First-principles data

HfSn3Se8 (P-3m1, No. 164) by rev-vdW-DF2 -> cell volume 320.3 Å³, number of atoms in the cell 12
Zr3Sn (Pm-3m, No. 221) by DFT-r2SCAN -> volume of the conventional unit cell 89.20 Å³, number of atoms in the cell 4, volume per atom 22.30 Å³
Sn4MgS5 (R-3m) by HISS -> unit cell volume (hexagonal axes) 694.8 Å³, number of atoms in the cell 30
Pd5Mn2Sb (I4/mmm, No. 139) by DFT-PBEsol (remark: not the ground state) -> conventional cell volume 241.0 Å³, number of atoms in the cell 16
K2NiF4-type Sr2SnO4 (I4/mmm, No. 139) by rigid-ion Morse (force field) -> volume of the conventional unit cell (Z = 2) 210.4 Å³
MgBi4O8 (P-1) by PET-OMAD-S+D3(BJ) (machine-learned potential) -> conventional cell volume 190.5 Å³, number of formula units Z 1
CdHgZn3Se5 (Imm2, No. 44) by Stillinger-Weber (force field) -> cell volume V (20 atoms) 494.4 Å³
TiF3 (Pm-3m) by SevenNet-l3i5 (machine-learned potential) -> volume of the conventional unit cell (4 atoms) 61.58 Å³
CoNiAlSi2 (Cm, No. 8) by DFT-r2SCAN -> cell volume V 122.5 Å³, number of formula units Z 2
CoAl (R-3m) by DFT-PBE -> unit cell volume (hexagonal axes) 74.17 Å³, number of formula units Z 3
Ti3InH (Pm-3m, No. 221) by DFT-r2SCAN -> volume of the conventional unit cell (5 atoms) 72.80 Å³
Sc6Pd3Li2Ag (Immm) by DFT-r2SCAN -> cell volume 446.2 Å³, number of formula units Z 2
LiNi5 (R32, No. 155) by MACE-MPA-0 (machine-learned potential) -> cell volume V (hexagonal axes) 197.1 Å³, number of formula units Z 3
ZnCd2Se3 (P3m1, No. 156) by PBEsol+U -> volume of the unit cell 313.4 Å³, number of formula units Z 2, volume per atom 26.12 Å³
LuMnF5 (C2/c, No. 15) by r2SCAN+U -> conventional cell volume (28 atoms) 436.0 Å³
Co3Au3HgSn4 (C2/m, No. 12) by DFT-r2SCAN -> conventional cell volume (44 atoms) 801.2 Å³, volume per atom 18.21 Å³
Mg3BeSeTe3 (Pmm2) by PET-OMAD-S (machine-learned potential) -> unit cell volume 227.8 Å³, number of formula units Z 1, volume per atom 28.47 Å³
CaSi7N10 (Pc) by DFT-r2SCAN -> conventional cell volume (36 atoms) 425.5 Å³
Na2BaIrO4 (I-4m2, No. 119) by DFT-PBEsol -> unit cell volume (Z = 2) 244.1 Å³
GaAlNP (R3m, No. 160) by DFT-PBE -> volume of the conventional unit cell (hexagonal axes, 12 atoms) 191.1 Å³
WRuCoPd (Pmmm, No. 47) by PET-OMat-S (machine-learned potential) -> unit cell volume (Z = 1) 55.05 Å³
IrC6N6H3 (P-31m, No. 162) by DFT-r2SCAN -> unit-cell volume (16 atoms) 219.1 Å³
Ga4SbAsBi2 (I-4, No. 82) by MACE-MPA-0 (machine-learned potential) -> unit-cell volume 473.9 Å³, number of atoms in the cell 16, volume per atom 29.62 Å³
orthorhombic K2SO4 by revTPSS -> unit cell volume (Z = 4) 448.0 Å³